According to r²SCAN, Hf2ZrRu3 in P4/mmm has a reflectance (450 nm) of 47 %, a reflectance (550 nm) of 50 %, a reflectance (633 nm) of 53 % and a reflectance (650 nm) of 54 %.

At the r²SCAN level, Sc2Ni2Rh4B in I4/mmm shows a reflectance (450 nm) of 56 %, a reflectance (550 nm) of 56 %, a reflectance (633 nm) of 55 % and a reflectance (650 nm) of 56 %.

At the r²SCAN level, La2Pt3Sn in P63/mmc shows a reflectance (450 nm) of 52 %, a reflectance (550 nm) of 45 %, a reflectance (633 nm) of 53 % and a reflectance (650 nm) of 53 %.

At the r²SCAN level, La3Pd4Al2 in C2/m shows a reflectance (450 nm) of 42 %, a reflectance (550 nm) of 51 %, a reflectance (633 nm) of 58 % and a reflectance (650 nm) of 60 %.

According to r²SCAN, Ti2Rh5Ga in Pbam has a reflectance (450 nm) of 63 %, a reflectance (550 nm) of 60 %, a reflectance (633 nm) of 59 % and a reflectance (650 nm) of 58 %.

According to r²SCAN, BaCa2Zn2Si2 in R-3m has a reflectance (450 nm) of 51 %, a reflectance (550 nm) of 46 %, a reflectance (633 nm) of 41 % and a reflectance (650 nm) of 39 %.

At the r²SCAN+rVV10 level, AgAuTe2S2 in P2/c shows a reflectance (450 nm) of 42 %, a reflectance (550 nm) of 45 %, a reflectance (633 nm) of 45 % and a reflectance (650 nm) of 45 %.

According to r²SCAN, Sc6PSe3S2 in C2/m has a reflectance (450 nm) of 14 %, a reflectance (550 nm) of 29 %, a reflectance (633 nm) of 48 % and a reflectance (650 nm) of 51 %.

According to r²SCAN, LaY2Cu4Ge4 in Immm has a reflectance (450 nm) of 48 %, a reflectance (550 nm) of 47 %, a reflectance (633 nm) of 46 % and a reflectance (650 nm) of 46 %.

At the r²SCAN level, TaCo5 in Cmmm shows a reflectance (450 nm) of 61 %, a reflectance (550 nm) of 60 %, a reflectance (633 nm) of 59 % and a reflectance (650 nm) of 60 %.

At the r²SCAN+rVV10 level, Ba2In2As2P in C2/m shows a reflectance (450 nm) of 37 %, a reflectance (550 nm) of 33 %, a reflectance (633 nm) of 31 % and a reflectance (650 nm) of 30 %.

At the r²SCAN level, DyAu3Al7 in R-3c shows a reflectance (450 nm) of 58 %, a reflectance (550 nm) of 58 %, a reflectance (633 nm) of 59 % and a reflectance (650 nm) of 58 %.

According to r²SCAN+rVV10, MnGeON in P4/nmm has a reflectance (450 nm) of 34 %, a reflectance (550 nm) of 32 %, a reflectance (633 nm) of 28 % and a reflectance (650 nm) of 27 %.

According to r²SCAN, BaSrSn4 in F-43m has a reflectance (450 nm) of 52 %, a reflectance (550 nm) of 66 %, a reflectance (633 nm) of 73 % and a reflectance (650 nm) of 74 %.

At the r²SCAN level, TaV2Ga in P4/mmm shows a reflectance (450 nm) of 50 %, a reflectance (550 nm) of 57 %, a reflectance (633 nm) of 54 % and a reflectance (650 nm) of 54 %.

According to r²SCAN, MnNi3Al4 in P4/mmm has a reflectance (450 nm) of 46 %, a reflectance (550 nm) of 42 %, a reflectance (633 nm) of 46 % and a reflectance (650 nm) of 48 %.

At the r²SCAN level, LaFeNi2 in P63/mmc shows a reflectance (450 nm) of 53 %, a reflectance (550 nm) of 58 %, a reflectance (633 nm) of 53 % and a reflectance (650 nm) of 52 %.

At the r²SCAN level, Ag12Au3In in P4/mmm shows a reflectance (450 nm) of 81 %, a reflectance (550 nm) of 90 %, a reflectance (633 nm) of 90 % and a reflectance (650 nm) of 90 %.

At the r²SCAN level, LaNi2In5 in Immm shows a reflectance (450 nm) of 57 %, a reflectance (550 nm) of 52 %, a reflectance (633 nm) of 56 % and a reflectance (650 nm) of 56 %.

According to r²SCAN, Sc8C3N in R-3m has a reflectance (450 nm) of 29 %, a reflectance (550 nm) of 30 %, a reflectance (633 nm) of 41 % and a reflectance (650 nm) of 41 %.

According to r²SCAN+rVV10, Ca4P in Pm-3m has a reflectance (450 nm) of 37 %, a reflectance (550 nm) of 33 %, a reflectance (633 nm) of 32 % and a reflectance (650 nm) of 34 %.

At the r²SCAN level, CaZnSi in P63/mmc shows a reflectance (450 nm) of 36 %, a reflectance (550 nm) of 53 %, a reflectance (633 nm) of 50 % and a reflectance (650 nm) of 47 %.

According to r²SCAN, fcc Sc has a reflectance (450 nm) of 42 %, a reflectance (550 nm) of 42 %, a reflectance (633 nm) of 46 % and a reflectance (650 nm) of 47 %.

At the r²SCAN level, CaZrPd6 in P4/mmm shows a reflectance (450 nm) of 58 %, a reflectance (550 nm) of 62 %, a reflectance (633 nm) of 56 % and a reflectance (650 nm) of 54 %.

According to r²SCAN, LaIr2Ga5 in Immm has a reflectance (450 nm) of 48 %, a reflectance (550 nm) of 51 %, a reflectance (633 nm) of 55 % and a reflectance (650 nm) of 55 %.

According to r²SCAN, CuAg6Au5 in Immm has a reflectance (450 nm) of 43 %, a reflectance (550 nm) of 80 %, a reflectance (633 nm) of 93 % and a reflectance (650 nm) of 93 %.

At the r²SCAN level, YFe4B2 in Cmmm shows a reflectance (450 nm) of 51 %, a reflectance (550 nm) of 53 %, a reflectance (633 nm) of 58 % and a reflectance (650 nm) of 59 %.

At the r²SCAN level, NiAlP in F-43m shows a reflectance (450 nm) of 46 %, a reflectance (550 nm) of 41 %, a reflectance (633 nm) of 40 % and a reflectance (650 nm) of 40 %.

According to r²SCAN, VW2B4 in Immm has a reflectance (450 nm) of 52 %, a reflectance (550 nm) of 58 %, a reflectance (633 nm) of 63 % and a reflectance (650 nm) of 65 %.

According to r²SCAN, Rh2HfIn in P4/mmm has a reflectance (450 nm) of 39 %, a reflectance (550 nm) of 47 %, a reflectance (633 nm) of 47 % and a reflectance (650 nm) of 47 %.

According to r²SCAN, LaAgAl5 in P4/mmm has a reflectance (450 nm) of 63 %, a reflectance (550 nm) of 65 %, a reflectance (633 nm) of 60 % and a reflectance (650 nm) of 60 %.

At the r²SCAN+rVV10 level, HgBiAs in P3m1 shows a reflectance (450 nm) of 70 %, a reflectance (550 nm) of 69 %, a reflectance (633 nm) of 72 % and a reflectance (650 nm) of 70 %.